Computed values

r2SCAN+U gives SrCaCrF7(100) surface (space group Pnma, #62) (F-terminated, with CaF4 beneath) an occupied surface-state energy relative to the VBM of 0.65 eV, an offset of the empty surface band minimum below the bulk CBM of 0.14 eV and a half the trace of the surface stress tensor (tensile positive) of 0.4 N/m.

r2SCAN with HSE06 band edges gives Ca on Y's site in Y2S3 (space group Pnma) (site 4c at 0.19 0.25 0.5, in the growth that favours it most) (remark: further charges may be stable) a formation energy ΔEf with the Fermi level at the center of the bandgap of 0.74 eV.

DD-RSH-CAM with spin-orbit coupling gives MgCd4O5 (space group I4/m, #87) a computed band gap of 2.05 eV.

r²SCAN gives BaSrMg (space group Pnma, #62) a μ0M of 0.018 T and a spin polarisation at the Fermi level of -14 %.

r²SCAN gives amorphous Si85Ta15 oxynitride with 29% N (remark: a learned potential made the glass) an energy of formation of -2.263 eV per atom.

r2SCAN+U gives Ca3YV4O12 (space group Pm, #6) a volume dependence of the magnetic moment, ∂ln m/∂ln V of 0.53 and a modulus of hydrostatic compression of 194 GPa.

HSE predicts that O 1s core-level photoemission in sodalite-type tetracalcium trialuminate has a binding energy relative to the valence band maximum of 526.62 eV.

LDA gives Zn4GaSn (space group Pmmm, #47) a D(E) averaged from about 0.2 eV below to about 0.2 eV above EF of 0.331 states/eV per atom.

r²SCAN gives barium selenite (BaSeO3) (space group P21/m, #11) a hydrostatic pressure coefficient of the energy gap of -31.3 meV/GPa, a computed slope of Eg versus the natural logarithm of volume of 1.51 eV, a computed dE_g^dir/d ln V of 1.51 eV and a modulus of hydrostatic compression of 48.5 GPa.

HSE06 + SOC gives electron carriers in Mg2Cd2TeSe3 (space group C2, #5) a thermoelectric power (TEP) at room temperature with doping of 1e+18 per cubic centimetre of -269 μV/K, a thermoelectric power (TEP) at room temperature with doping of 1e+19 per cubic centimetre of -104 μV/K and a thermoelectric power (TEP) at room temperature with doping of 1e+20 per cubic centimetre of -27 μV/K.

r²SCAN gives ScHf3Zr6 (space group C2/m, #12) a D(EF) of 0.91 per eV per atom.

r²SCAN predicts that Ti2PbC MAX phase(10-10) surface (terminated by Pb (out of Ti2Pb), with 2 Ti (out of Ti2Pb) and 2 C beneath) has a γ_surf of 1.51 J/m2.

r²SCAN gives Zr4CuP (space group P4/mcc, #124) a centroid of the Zr-projected phonon DOS of 150 cm^-1, a centroid of the Cu-projected phonon DOS of 155 cm^-1 and a centroid of the P-projected phonon DOS of 262 cm^-1.

r2SCAN+rVV10 predicts that the silica(100) (P41212)/neodymium diselenide (100) (P21/c) interface has a shortest interfacial contact distance of 2.16 Å.

r2SCAN+rVV10 gives C14H12CuN4O4 (space group C2/c, #15) a hole effective mass along the a axis of 10 m_0.

HSE gives La2EuZnO5 (space group I4/mcm, #140) a bandgap calculated with spin–orbit coupling (SOC) of 2.53 eV.